When C₁₄H₁₂CuN₄O₄ (C2/c) is calculated with r2SCAN+rVV10, the volume per atom is 9.7 Å³ per atom.